Compound & Space group & Case & Method & Remark & Result \\
\hline
Ca5Ga2Sb6 & Pbam & interstitial H (H_i) & r²SCAN+rVV10 with HSE06 band edges & - & (0/-1) level relative to the valence band maximum 0.02 eV; (0/-1) level's depth below the conduction band minimum 0.35 eV \\
BaTe3 & P-421m & F on Te's site, site 4e at 0.2 0.7 0.5 & DFT-HSE06 & - & (+1/0) level relative to the valence band maximum 0.51 eV; (+1/0) level's depth below the conduction band minimum 0.98 eV; (0/-1) level relative to the valence band maximum 0.59 eV; (0/-1) level's depth below the conduction band minimum 0.91 eV \\
O8SnSr6 & Fm-3m & N-for-O substitution (NO), 24e site (0.21, 0, 0) & r²SCAN with HSE06 band edges & further charges may be stable & (+3/+1) level relative to the valence band maximum 1.20 eV; (+3/+1) level's depth below the conduction band minimum 2.77 eV; (+1/0) level relative to the valence band maximum 1.38 eV; (+1/0) level's depth below the conduction band minimum 2.59 eV; (0/-1) level relative to the valence band maximum 2.63 eV; (0/-1) level's depth below the conduction band minimum 1.34 eV \\
orthorhombic GaLaO3 & - & interstitial H (H_i) & DFT-HSE06 & - & (+1/-1) level relative to the valence band maximum 4.24 eV; (+1/-1) level's depth below the conduction band minimum 1.18 eV \\
Ti2Rh2SbAs & Pm & Ti vacancy, site 1b at 0.63 0.5 0.88 & DD-RSH-CAM & further charges may be stable & (-2/-3) level relative to the valence band maximum 0.43 eV; (-2/-3) level's depth below the conduction band minimum 0.93 eV; (-3/-4) level relative to the valence band maximum 0.48 eV; (-3/-4) level's depth below the conduction band minimum 0.88 eV \\
perovskite GaO3Y & Pnma & Mg-for-Y substitution (MgY) & DD-RSH-CAM & - & (0/-1) level relative to the valence band maximum 1.59 eV; (0/-1) level's depth below the conduction band minimum 5.41 eV \\
monazite-type LaO4V & - & vanadium self-interstitial & r²SCAN with HSE06 band edges & - & (+2/+1) level relative to the valence band maximum 3.51 eV; (+2/+1) level's depth below the conduction band minimum 1.64 eV; (+1/0) level relative to the valence band maximum 3.97 eV; (+1/0) level's depth below the conduction band minimum 1.18 eV; (0/-1) level relative to the valence band maximum 4.33 eV \\
AlBaGaTe4 & P4/nbm & K-for-Ba substitution (KBa) & DD-RSH-CAM & - & (0/-1) level relative to the valence band maximum 0.07 eV; (0/-1) level's depth below the conduction band minimum 1.92 eV \\
cubic O3Sc2 & Ia-3 & H–H complex (H_i–H_i) & PBE0 & - & (+2/0) level relative to the valence band maximum 3.83 eV; (0/-2) level relative to the valence band maximum 4.47 eV \\
CdInPS & R3m & Sn-for-In substitution (SnIn) & DD-RSH-CAM & - & (+1/0) level relative to the valence band maximum 1.77 eV; (+1/0) level's depth below the conduction band minimum 0.01 eV \\
CCaN2 & R-3m & Mn-for-Ca substitution (MnCa) & DFT-HSE06 & - & (+1/0) level relative to the valence band maximum 0.75 eV; (+1/0) level's depth below the conduction band minimum 4.07 eV \\
GaInO3 & R-3 & Ga-site vacancy (VGa) & DFT-HSE06 & - & (-2/-3) level relative to the valence band maximum 2.08 eV; (-2/-3) level's depth below the conduction band minimum 1.34 eV \\
CuGaMg2S4 & I-42m & Ga-site vacancy (VGa) & DFT-HSE06 & - & (-2/-3) level relative to the valence band maximum 2.05 eV; (-2/-3) level's depth below the conduction band minimum 0.91 eV \\
K3NaO6Th2 & C2/c & Na-site vacancy (VNa) & DD-RSH-CAM & further charges may be stable & (0/-1) level relative to the valence band maximum 1.79 eV; (0/-1) level's depth below the conduction band minimum 5.27 eV \\
Ga2PSb & I-42d & Ga-site vacancy (VGa) & r²SCAN with HSE06 band edges & - & (+1/-1) level relative to the valence band maximum 0.40 eV; (+1/-1) level's depth below the conduction band minimum 1.20 eV; (-1/-2) level relative to the valence band maximum 0.60 eV; (-1/-2) level's depth below the conduction band minimum 0.99 eV; (-2/-3) level relative to the valence band maximum 0.75 eV; (-2/-3) level's depth below the conduction band minimum 0.85 eV \\
cristobalite-type BAsO4 & I-4 & Be on B's site & r²SCAN with HSE06 band edges & further charges may be stable & (0/-1) level relative to the valence band maximum 1.64 eV; (0/-1) level's depth below the conduction band minimum 5.22 eV \\